First-principles data

When Cd2SeS (space group P3m1) (1 + 1 superlattice) is calculated with TASK, the calculated band gap Eg is 2.19 eV.
We ran r2SCAN+U shifted to the HSE06 gap on AlCr₃Li₄O₈ (space group P1̄) and found that its n∞ is 1.94, its electronic dielectric constant is 3.75, its real part of the complex refractive index at 589 nm is 1.97, its birefringence in the long-wavelength limit is 0.126, its optical birefringence at 589 nm is 0.138 and its Abbe's number is 40.
We ran r2SCAN+rVV10 and r2SCAN on F₅O₂Sb₃ (space group P2/c) and found that its frequency of the most intense IR-active phonon is 492 1/cm, its IIR of the strongest band is 499 km/mol, its total IR intensity is 5091 km/mol and its maximum polar-mode LO frequency ωLO is 704 1/cm.
When LiPd(0001) on GaPO₄(101̄2) is calculated with r2SCAN+rVV10 (remark: this method failed a lab check: work of separation), the W_sep is 2.83 J m-2.
We ran r2SCAN on Cr₄Ni₅Rh₄ (space group I4/m) and found that its largest magnetic moment from the spin density integrated over an atomic sphere is 2.60 Bohr magnetons.
When NbCrB2 (space group Amm2) is calculated with r2SCAN, the bare plasma frequency ωpl is 4.50 eV, the root-mean-square Fermi velocity is 3.85 ×10⁵ m/s, the bulk resistivity × electron mean free path is 10.5 ×10⁻¹⁶ Ω m², the minimum plasma frequency is 4.02 eV, the max. plasma freq. is 4.79 eV and the figure of merit ρλ along the optimal transport axis is 8.78 ×10⁻¹⁶ Ω m².
We ran HSE06+BSE on AlCs₂F₂H₃ (space group Amm2) and found that its binding energy Eb of the lowest-energy direct exciton is 1.180 eV, its energy of the lowest optically active exciton is 2.905 eV and its real part of the complex refractive index at 589 nm with excitonic effects is 1.759.
When a (110)-oriented surface of CoTa₈ (space group I4/mmm) (20.3 Å thick) is calculated with r2SCAN, the surface formation energy is 2.68 J m-2.